DFT results

tetragonal Ni3Cu [#139] was studied in r2SCAN, where its states at the Fermi level per eV per atom of its element (Ni 3d) equals 0.92 and its states at the Fermi level per eV per atom of its element (Cu 3d) equals 0.22.
orthorhombic BaCu4Si2 [#65] was studied in r2SCAN, where its states at the Fermi level per eV per atom of its element (Ba 5d) equals 0.42, its states at the Fermi level per eV per atom of its element (Cu 3d) equals 0.12 and its states at the Fermi level per eV per atom of its element (Si 3p) equals 0.59.
orthorhombic Yb3Pt2Ga9 [#71] was studied in r2SCAN, where its states at the Fermi level per eV per atom of its element (Yb 5d) equals 0.30, its states at the Fermi level per eV per atom of its element (Yb 4f) equals 1.22, its states at the Fermi level per eV per atom of its element (Pt 5d) equals 0.25, its states at the Fermi level per eV per atom of its element (Ga 4s) equals 0.020 and its states at the Fermi level per eV per atom of its element (Ga 4p) equals 0.18.
Sr2Zn5Si [Cmcm] was studied in r2SCAN, where its states at the Fermi level per eV per atom of its element (Sr 4d) equals 0.88, its states at the Fermi level per eV per atom of its element (Zn 3d) equals 0.010 and its states at the Fermi level per eV per atom of its element (Si 3p) equals 0.65.
monoclinic Ti2Pd5Pt5 [#12] was studied in r2SCAN, where its states at the Fermi level per eV per atom of its element (Ti 3d) equals 0.45, its states at the Fermi level per eV per atom of its element (Pd 4d) equals 0.68 and its states at the Fermi level per eV per atom of its element (Pt 5d) equals 0.68.
Cu8Se3S3 [R-3m] was studied in r2SCAN, where its states at the Fermi level per eV per atom of its element (Cu 3d) equals 0.20, its states at the Fermi level per eV per atom of its element (Se 4p) equals 0.40 and its states at the Fermi level per eV per atom of its element (S 3p) equals 0.20.
tetragonal BaTa2Nb2O6 [#123] was studied in r2SCAN, where its states at the Fermi level per eV per atom of its element (Ba 5d) equals 0.032, its states at the Fermi level per eV per atom of its element (Ta 5d) equals 0.67, its states at the Fermi level per eV per atom of its element (Nb 4d) equals 0.17 and its states at the Fermi level per eV per atom of its element (O 2p) equals 0.033.
monoclinic MgNiSn3 [#12] was studied in r2SCAN, where its states at the Fermi level per eV per atom of its element (Ni 3d) equals 0.34, its states at the Fermi level per eV per atom of its element (Sn 5s) equals 0.071 and its states at the Fermi level per eV per atom of its element (Sn 5p) equals 0.36.
Within r2SCAN, monoclinic Sc4SiTe2Se [#10] is found to have a states at the Fermi level per eV per atom of its element (Sc 3d) of 0.80, a states at the Fermi level per eV per atom of its element (Si 3p) of 0.074, a states at the Fermi level per eV per atom of its element (Te 5s) of 0.003, a states at the Fermi level per eV per atom of its element (Te 5p) of 0.079 and a states at the Fermi level per eV per atom of its element (Se 4p) of 0.043.
monoclinic Hf3Zn4Ga2 [#12] was studied in r2SCAN, where its states at the Fermi level per eV per atom of its element (Hf 5d) equals 0.76, its states at the Fermi level per eV per atom of its element (Zn 3d) equals 0.016, its states at the Fermi level per eV per atom of its element (Ga 4s) equals 0.007 and its states at the Fermi level per eV per atom of its element (Ga 4p) equals 0.13.
monoclinic Ra2EuUO6 [#14] was studied in r2SCAN, where its states at the Fermi level per eV per atom of its element (Ra 6d) equals 0.026, its states at the Fermi level per eV per atom of its element (Eu 5d) equals 0.002, its states at the Fermi level per eV per atom of its element (Eu 4f) equals 4.81, its states at the Fermi level per eV per atom of its element (U 6d) equals 0.011, its states at the Fermi level per eV per atom of its element (U 5f) equals 5.66 and its states at the Fermi level per eV per atom of its element (O 2p) equals 0.037.
Sc2WMn3 [C2/m] was studied in r2SCAN, where its states at the Fermi level per eV per atom of its element (Sc 3d) equals 0.87, its states at the Fermi level per eV per atom of its element (W 5d) equals 0.67 and its states at the Fermi level per eV per atom of its element (Mn 3d) equals 0.71.
PtSbP [P21/c] was studied in r2SCAN, where its states at the Fermi level per eV per atom of its element (Pt 5d) equals 0.053, its states at the Fermi level per eV per atom of its element (Sb 5s) equals 0.018, its states at the Fermi level per eV per atom of its element (Sb 5p) equals 0.068 and its states at the Fermi level per eV per atom of its element (P 3p) equals 0.070.
Within r2SCAN, rhombohedral Y4MgAg2Zn [#166] is found to have a states at the Fermi level per eV per atom of its element (Y 4d) of 1.13, a states at the Fermi level per eV per atom of its element (Ag 4d) of 0.080 and a states at the Fermi level per eV per atom of its element (Zn 3d) of 0.012.
tetragonal Sc6C2Sb3 [#139] was studied in r2SCAN, where its states at the Fermi level per eV per atom of its element (Sc 3d) equals 0.54, its states at the Fermi level per eV per atom of its element (C 2p) equals 0.077, its states at the Fermi level per eV per atom of its element (Sb 5s) equals 0.005 and its states at the Fermi level per eV per atom of its element (Sb 5p) equals 0.083.
Cr4Rh4Ir5 [I4/m] was studied in r2SCAN, where its states at the Fermi level per eV per atom of its element (Cr 3d) equals 0.65, its states at the Fermi level per eV per atom of its element (Rh 4d) equals 0.71 and its states at the Fermi level per eV per atom of its element (Ir 5d) equals 0.58.
monoclinic Sr3Pd4In7 [#12] was studied in r2SCAN, where its states at the Fermi level per eV per atom of its element (Sr 4d) equals 0.35, its states at the Fermi level per eV per atom of its element (Pd 4d) equals 0.18, its states at the Fermi level per eV per atom of its element (In 5s) equals 0.045 and its states at the Fermi level per eV per atom of its element (In 5p) equals 0.41.
Within r2SCAN+rVV10, Zr2SbSe6 [C2/m] is found to have a states at the Fermi level per eV per atom of its element (Zr 4d) of 0.24, a states at the Fermi level per eV per atom of its element (Sb 5s) of 0.38, a states at the Fermi level per eV per atom of its element (Sb 5p) of 0.019 and a states at the Fermi level per eV per atom of its element (Se 4p) of 0.22.
Within r2SCAN, tetragonal Cr3Ir5 [#139] is found to have a states at the Fermi level per eV per atom of its element (Cr 3d) of 0.67 and a states at the Fermi level per eV per atom of its element (Ir 5d) of 0.57.
Within r2SCAN, orthorhombic Ni5Zn [#59] is found to have a states at the Fermi level per eV per atom of its element (Ni 3d) of 1.01 and a states at the Fermi level per eV per atom of its element (Zn 3d) of 0.018.
Within r2SCAN, Zr [P63/mmc] is found to have a states at the Fermi level per eV per atom of its element (Zr 4d) of 1.27.
Within r2SCAN, alpha-Sn [#227] is found to have a states at the Fermi level per eV per atom of its element (Sn 5s) of 0.001 and a states at the Fermi level per eV per atom of its element (Sn 5p) of 0.014.
Within r2SCAN+rVV10, trigonal CeGdGa2I2 [#156] is found to have a states at the Fermi level per eV per atom of its element (I 5p) of 0.012.
monoclinic Hf2TaSe6 [#12] was studied in r2SCAN+rVV10, where its states at the Fermi level per eV per atom of its element (Hf 5d) equals 0.37, its states at the Fermi level per eV per atom of its element (Ta 5d) equals 1.15 and its states at the Fermi level per eV per atom of its element (Se 4p) equals 0.10.